Calculated properties

| compound | space group | system | theory | remark | maximum power factor divided by relaxation time at 300 K with a Seebeck coefficient magnitude of at least 100 μV/K [×10¹⁰ W/(m K² s)] | maximum power factor divided by relaxation time at 600 K with a Seebeck coefficient magnitude of at least 100 μV/K [×10¹⁰ W/(m K² s)] |
|---|---|---|---|---|---|---|
| AgCuIn$_{2}$Te$_{4}$ | I-4 | free carriers (electrons) | r2SCAN + spin-orbit coupling | The undoped crystal's own electrons and holes change the coefficient by 10 μV/K or more up to 10¹⁸ per cm³ at 600 K and up to 10¹⁸ at 900 K, and the second set's often at heavier doping and lower temperature too. Those values hang on the gap, and on giving electrons and holes the same relaxation time. r2SCAN usually makes a gap too narrow. HSE06 gives these bands a gap of 0.75 eV | 0.77 | 2.5 |